Computed values

Within r²SCAN+rVV10, PbB2ZrS3O3 (P1) is found to have a cell volume of 168.3 Å³ and a number of atoms in the cell of 10. Within PBEsol, monoclinic AlGa3Sb4 (Cc) is found to have a cell volume (32 atoms) of 917.3 Å³. trigonal CO4Si (P-3m1) was studied in r2SCAN, where its cell volume equals 163.3 Å³ and its number of formula units Z equals 2. Within MS-PBEl, hexagonal AlC2Ta3 (P63/mmc) is found to have a cell volume of 158.2 Å³, a number of formula units Z of 2 and a volume per atom of 13.19 Å³. Within PET-OMat-S (machine-learned potential), tetragonal Al3GaN4 (P-4m2) is found to have a cell volume of 87.36 Å³ and a number of formula units Z of 1. Within PBEsol, rhombohedral yttrium orthoferrite (R-3c) (remark: doubtful) is found to have a cell volume (hexagonal axes) of 312.3 Å³, a number of atoms in the cell of 30 and a volume per atom of 10.41 Å³. trigonal InN3Sc2 (P-3m1) was studied in PBEsol, where its cell volume (Z = 1) equals 69.49 Å³ and its volume per atom equals 11.58 Å³. Within EAM (force field), tetragonal Co3Ti (I4/mmm) is found to have a cell volume (8 atoms) of 101.0 Å³.